Task: estimate the GGA-PBE result for InP₃ (indium triphosphide) (R-3m, No. 166).
Answer: cell volume (hexagonal axes, 24 atoms) 498.5 Å³

Q: What does r²SCAN give for KPt₃Si (Cmcm, No. 63)?
A: The cell volume is 501.0 Å³ and the number of formula units Z is 4.

Task: estimate the HISS result for TiV₂Cr (Fm-3m, No. 225).
Answer: cell volume (16 atoms) 210.3 Å³

Q: What does LDA give for HfSeI₂ (R3m, No. 160) (remark: doubtful: it relaxed to a cell whose proportions differ from the given one's by over 8%)?
A: The cell volume (hexagonal axes, 12 atoms) is 372.0 Å³.

Q: What does GGA-PBEsol give for TiSi (titanium monosilicide) (Cmcm, No. 63)?
A: The cell volume (8 atoms) is 116.1 Å³.

Task: estimate the r²SCAN result for Co₂Sn₃Se₃ (R-3, No. 148).
Answer: cell volume (hexagonal axes, 96 atoms) 1993 Å³

Task: estimate the MACE-MPA-0 (machine-learned potential) result for chalcopyrite CuTlTe₂.
Answer: cell volume (Z = 4) 516.3 Å³ and volume per atom 32.27 Å³

Q: What does PET-OMAD-S (machine-learned potential) give for Ge₇Si (P3m1, No. 156)?
A: The cell volume is 178.9 Å³, the number of formula units Z is 1 and the volume per atom is 22.37 Å³.

Task: estimate the r²SCAN result for CGeSi (P-3m1, No. 164).
Answer: cell volume 97.45 Å³, number of atoms in the cell 6 and volume per atom 16.24 Å³

Task: estimate the BEEF-vdW result for ThSi2-type uranium disilicide.
Answer: cell volume 219.1 Å³ and number of atoms in the cell 12

Task: estimate the LDA result for LaMn₂AlGaGe (P4mm, No. 99).
Answer: cell volume 104.6 Å³ and number of formula units Z 1

Q: What does r²SCAN give for WMo₂N (Pmma, No. 51)?
A: The cell volume is 209.0 Å³ and the number of atoms in the cell is 16.